Crystal; Space group; Case; Method; Remark; Result; experiment
L12 Cu3Ag; Pm-3m; -; r2SCAN; -; "mass-specific heat capacity at room temperature 0.334 J/g·K; electronic specific heat C_el 0.8 J/(mol K)"; -
Y4NiB14; P4/mnc; -; r2SCAN; -; "ΔE_hull 0.0 meV/atom; crystal binding energy relative to isolated atoms 6.35 eV atom⁻¹; total DOS at the Fermi energy 0.13 per eV per atom; unrenormalized Sommerfeld coefficient γ_0 5.9 mJ/(mol K²); mass density 4.80 g/cm^3"; -
Nb2VSn; Ama2; -; r2SCAN; -; "ΔE_hull 33 meV/atom; crystal binding energy relative to isolated atoms 5.37 eV atom⁻¹; total DOS at the Fermi energy 0.93 per eV per atom; unrenormalized Sommerfeld coefficient γ_0 8.80 mJ/(mol K²); mass density 8.31 g/cm^3; formation energy with SOC -0.167 eV atom⁻¹"; -
BaHgO2; R-3m; -; r2SCAN; -; "entropy of lattice vibrations at 50 K 26.8 J/(mol K); entropy of lattice vibrations at 100 K 59.6 J/(mol K); entropy of lattice vibrations at 200 K 107.2 J/(mol K); entropy of lattice vibrations at 298 K 140.4 J/(mol K); entropy of lattice vibrations at 600 K 204.8 J/(mol K); entropy of lattice vibrations at 1000 K 254.4 J/(mol K)"; -
ScFeRuSi2; I-4m2; -; r2SCAN; -; "ΔE_hull 86 meV/atom; crystal binding energy relative to isolated atoms 5.53 eV atom⁻¹; total DOS at the Fermi energy 0.53 per eV per atom; unrenormalized Sommerfeld coefficient γ_0 6.30 mJ/(mol K²); mass density 5.71 g/cm^3"; -
CoGaRhO4; P4_122; -; r²SCAN+U; -; "entropy of lattice vibrations at 50 K 4.9 J/(mol K); entropy of lattice vibrations at 100 K 23.1 J/(mol K); entropy of lattice vibrations at 200 K 71.4 J/(mol K); entropy of lattice vibrations at 298 K 116.9 J/(mol K); entropy of lattice vibrations at 600 K 220.5 J/(mol K); entropy of lattice vibrations at 1000 K 305.2 J/(mol K)"; -
CrO2; Pa-3; -; PBEsol+DMFT; -; electronic heat capacity coefficient 8.067 mJ/(mol K²); CrO2 (P42/mnm): Sommerfeld coefficient 2.499 mJ/(mol K²) (fit including T^3/2 magnon term, specific heat)
KCuTe; P63/mmc; -; PBEsol; -; "lowest ω_opt(Γ) (< 0 if imaginary) 41.91 cm⁻¹; orientation-averaged linear thermal expansion coefficient α_L(300 K) 22.64 10⁻⁶/K; linear thermal expansivity normal to the c-axis at room temperature 10.53 10⁻⁶/K; linear thermal expansion coefficient parallel to the c axis at room temperature 46.86 10⁻⁶/K; mode-averaged Grüneisen parameter at room temperature 1.335; isobaric heat capacity at room temperature 74.73 J/(mol K)"; -
BaZnO; Cmcm; -; PET-MAD, harmonic, on a structure that the potential relaxed and DFT didn't; -; "MLIP ratio of the top to the bottom of the first phonon gap (1 if gapless) 1.16; zero-point energy from a machine-learned potential 27.8 meV/atom; harmonic lattice entropy at 298 K from ML force field phonons 113.7 J/(mol K)"; -
Ni2Cu3Ag3Al2; Pm; -; PBEsol+DMFT; -; electronic heat capacity coefficient 25.26 mJ/(mol K²); -
MoVPt2Se8; P2; -; PBEsol+DMFT; -; electronic heat capacity coefficient 19.28 mJ/(mol K²); -
Ta2Fe5GaB2; P4/mbm; -; r2SCAN; -; "ΔE_hull 148 meV/atom; crystal binding energy relative to isolated atoms 5.71 eV atom⁻¹; total DOS at the Fermi energy 0.45 per eV per atom; unrenormalized Sommerfeld coefficient γ_0 10.6 mJ/(mol K²); mass density 11.01 g/cm^3; formation energy with SOC -0.265 eV atom⁻¹"; -
SnPbSi6; P-42m; -; PBEsol; -; "lowest ω_opt(Γ) (< 0 if imaginary) 53.40 cm⁻¹; orientation-averaged linear thermal expansion coefficient α_L(300 K) 2.948 10⁻⁶/K; mode-averaged Grüneisen parameter at room temperature 0.421; isobaric heat capacity at room temperature 172.16 J/(mol K); S at 298.15 K 218.48 J/(mol K)"; -
Mg4TiIn5; P4/mmm; -; r2SCAN; -; "ΔE_hull 39 meV/atom; crystal binding energy relative to isolated atoms 2.49 eV atom⁻¹; total DOS at the Fermi energy 0.45 per eV per atom; unrenormalized Sommerfeld coefficient γ_0 10.7 mJ/(mol K²); mass density 5.46 g/cm^3"; -
Er3Pd7P4; C2/m; -; r2SCAN; -; "ΔE_hull 7 meV/atom; total DOS at the Fermi energy 0.55 per eV per atom; unrenormalized Sommerfeld coefficient γ_0 18.2 mJ/(mol K²); mass density 9.96 g/cm^3"; -
Sr3SnOSe4; Pmc2_1; -; PET-MAD, harmonic, at constant volume, on a structure that the potential relaxed and DFT didn't; -; harmonic heat capacity at 298 K by a learned potential 211.5 J/(mol K); -
HfNi2Si2; I4/mmm; -; PET-OMAD-S (machine-learned potential); -; "lowest ω_opt(Γ) (< 0 if imaginary) 141.8 cm⁻¹; orientation-averaged linear thermal expansion coefficient α_L(300 K) 10.63 10⁻⁶/K; mode-averaged Grüneisen parameter at room temperature 2.045; isobaric heat capacity at room temperature 111.10 J/(mol K); S at 298.15 K 134.30 J/(mol K)"; -
amorphous (SiO2)0.56(MgO)0.44; -; -; r²SCAN+rVV10; a learned potential made the glass; "S_vib(300 K) 1.79 k_B per atom; ZPVE 93.1 meV/atom"; -
1T-VSe2; P-3m1; +1.6% biaxial strain in the (0001) plane, other dimensions held; PBEsol+DMFT; -; electronic heat capacity coefficient 14.577 mJ/(mol K²); -
Ca2Zn5In; Cmcm; -; r2SCAN; -; "ΔE_hull 37 meV/atom; crystal binding energy relative to isolated atoms 2.05 eV atom⁻¹; total DOS at the Fermi energy 0.50 per eV per atom; unrenormalized Sommerfeld coefficient γ_0 9.36 mJ/(mol K²); mass density 5.28 g/cm^3"; -
Ti2Nb2VB6; Cmmm; -; r2SCAN; -; "ΔE_hull 104 meV/atom; crystal binding energy relative to isolated atoms 6.68 eV atom⁻¹; total DOS at the Fermi energy 0.21 per eV per atom; unrenormalized Sommerfeld coefficient γ_0 5.4 mJ/(mol K²); mass density 5.93 g/cm^3"; -
Y2GeSi; P2_1/m; -; r2SCAN; -; "ΔE_hull 7 meV/atom; crystal binding energy relative to isolated atoms 5.13 eV atom⁻¹; total DOS at the Fermi energy 0.46 per eV per atom; unrenormalized Sommerfeld coefficient γ_0 4.32 mJ/(mol K²); mass density 5.20 g/cm^3"; -
LaCuZn11; C2/m; -; r2SCAN; -; "ΔE_hull 46 meV/atom; crystal binding energy relative to isolated atoms 2.07 eV atom⁻¹; total DOS at the Fermi energy 0.24 per eV per atom; unrenormalized Sommerfeld coefficient γ_0 7.4 mJ/(mol K²); mass density 7.61 g/cm^3"; -
CrHf3S8; R-3m; -; r²SCAN+rVV10; -; "ΔE_hull 92 meV/atom; crystal binding energy relative to isolated atoms 5.52 eV atom⁻¹; total DOS at the Fermi energy 0.50 per eV per atom; unrenormalized Sommerfeld coefficient γ_0 14.3 mJ/(mol K²); mass density 5.41 g/cm^3; formation energy with SOC -1.489 eV atom⁻¹"; -